At the r²SCAN level, FeB-type ZrGe shows a crystallographic density D_x of 7.23 g/cm³, a formation energy with respect to competing phases of -27 meV atom⁻¹, a cohesive energy of 5.66 eV/atom and a DOS at E_F of 0.17 per eV per atom.
According to HSE, Li2 S4 Th1 Tl2 (C2/m) has a calculated E_g^dir of 2.84 eV, a calculated band gap in the presence of spin-orbit coupling of 2.47 eV and a calculated SOC-corrected minimum direct gap of 2.75 eV.
At the CHGNet 0.3.0+D3(BJ) (machine-learned potential) level, O6 Sr1 V2 (C2/m) shows an incompressibility of 61 GPa.
At the r²SCAN level, ε-TiH2 (I4/mmm) shows an elastic tensor component C11 of 238 GPa, an elastic tensor component C12 of 107 GPa, an elastic tensor component C13 of 117 GPa, an elastic tensor component C33 of 186 GPa, an elastic tensor component C44 of 19.8 GPa and an elastic tensor component C66 of 6.7 GPa.